Computed values

| crystal | symmetry | method | result |
|---|---|---|---|
| AgCdAl8 | P4mm, No. 99 | r2SCAN meta-GGA | unit-cell volume (Z = 1) 166.2 Å³; volume per atom 16.62 Å³ |
| Sr2SnS4 | Ama2, No. 40 | r2SCAN meta-GGA | unit-cell volume (28 atoms) 765.5 Å³; volume per atom 27.34 Å³ |
| hexagonal diiron phosphide | - | HSE06 hybrid DFT | unit-cell volume (Z = 3) 114.0 Å³ |
| Ga2AlB2As5 | Cm, No. 8 | DFT (PBEsol) | unit-cell volume (Z = 2) 376.9 Å³; volume per atom 18.84 Å³ |
| GaAlP2 | R3m, No. 160 | r2SCAN meta-GGA | unit-cell volume (hexagonal axes) 244.4 Å³; number of formula units Z 3; volume per atom 20.37 Å³ |
| BeCd3Te4 | I-42m, No. 121 | PBE0 | unit-cell volume (16 atoms) 502.7 Å³ |
| CdPb4S5 | Immm, No. 71 | PET-OMAD-S (machine-learned potential) | unit-cell volume 489.8 Å³; number of formula units Z 2; volume per atom 24.49 Å³ |
| SiGe | Fm-3m | r2SCAN meta-GGA | unit-cell volume 141.2 Å³; number of formula units Z 4 |
| infinite-layer SrCuO2 | P4/mmm, No. 123 | AM05 | unit-cell volume 52.35 Å³; number of atoms in the cell 4 |
| Ta5Zn | P21/m, No. 11 | r2SCAN meta-GGA | unit-cell volume 1046 Å³; number of formula units Z 10 |
| AlO (aluminum monoxide) | Imm2, No. 44 | r2SCAN meta-GGA | unit-cell volume (8 atoms) 116.4 Å³ |
| Nb2MoS5Se | Cm, No. 8 | r2SCAN+D3(BJ) | unit-cell volume 345.4 Å³; number of atoms in the cell 18 |